[DFT (r2SCAN)] Ag2HgGeSe2Te2 [Ama2]: volume of the unit cell = 959.9 Å³, number of formula units Z = 4, volume per atom = 30.00 Å³
[EAM (force field)] Ti5Mo6Cu [Immm]: volume of the unit cell = 385.0 Å³, number of atoms in the cell = 24
[DFT (r2SCAN)] BaAl2AuZn [No. 107]: volume of the unit cell = 226.3 Å³, number of formula units Z = 2
[PET-OMAD-S (machine-learned potential)] Mg2Pt4AlGa3 [No. 5]: volume of the unit cell = 662.6 Å³, number of formula units Z = 4, volume per atom = 16.56 Å³
[PET-OMAD-S (machine-learned potential)] Hf3ZrN4 [No. 25]: volume of the unit cell = 91.51 Å³, number of formula units Z = 1
[DFT-PBEsol] Cu3AgZn2Si2S8 [No. 5]: volume of the unit cell (Z = 2) = 582.5 Å³, volume per atom = 18.20 Å³
[r2SCAN+rVV10] Hg5N4 [No. 12]: volume of the unit cell = 497.3 Å³, number of atoms in the cell = 18
[MACE-MPA-0 (machine-learned potential)] SnCSi [P-3m1]: volume of the unit cell (Z = 2) = 104.9 Å³